Simulation summary

Crystal & Space group & System & Theory & Remark & Interaction energy of the pair (negative for attraction) [eV] \\
\hline
Cu4Al7NiO16 & C2221 & middle pair & DFT (PBEsol) & doubtful: the cells may differ in a second way, such as a distortion that only some of them made, so their differences needn't come from the stated change & 0.036 \\